hexagonal CdSe: theory against experiment

### C12
| source | value | notes |
|---|---|---|
| SevenNet-l3i5+D3(BJ) (machine-learned potential) | 44.13 GPa | calculated |
| DFT-HSE06 | 41.7 GPa | calculated |
| PBE0 | 42.1 GPa | calculated |
| PBE+D3 | 43.42 GPa | calculated |
| revTPSS | 40.9 GPa | calculated |
| vdW-DF2 | 31.4 GPa | calculated |
| HSEsol | 46.4 GPa | calculated |
| DFT (LDA) | 49.95 GPa | calculated |
| DFT-PBE | 37.71 GPa | calculated |
| r2SCAN+D3(BJ) | 46.74 GPa | calculated |
| Stillinger-Weber (force field) | 33.84 GPa | calculated |
| PBE+SOC | 37.24 GPa | calculated |
| DFT-r2SCAN | 44.15 GPa | calculated |
| HSE06+D3 | 49.2 GPa | calculated |
| measured | 46.09 GPa | wurtzite, single crystal, 298 K, adiabatic |
| measured | 45.2 GPa | hexagonal, single crystal, constant electric field |

### Pressure slope of the gap
| source | value | notes |
|---|---|---|
| r2SCAN+rVV10 | 43.1 meV/GPa | calculated |
| measured | 50 meV/GPa | direct gap |

### Heat capacity at 300 K
| source | value | notes |
|---|---|---|
| DFT-PBEsol | 48.18 J/(K mol CdSe) | calculated |
| r2SCAN+rVV10 | 48.2 J/(K mol CdSe) | calculated |
| DFT-r2SCAN | 48.24 J/(K mol CdSe) | calculated |
| PET-OMAD-S (machine-learned potential) | 48.24 J/(K mol CdSe) | calculated |
| measured | 49.8 J/(mol K) | heat capacity, 300 K |